With BEEF-vdW, we obtain for FeCu4S5 [I-4] a total moment μ_tot of 2.09 μB per formula unit.